At the DFT-r2SCAN level, the niobium gallium germanide Nb5GaGe2 (I4/mcm) shows a Ge 4s electron count per atom (filled states) of 1.2, a Ge 4s-band center vs. EF (occupied states) of -9.76 eV, a Ge 4p electron count per atom (filled states) of 2.8 and a Ge 4p-band center vs. EF (occupied states) of -3.85 eV.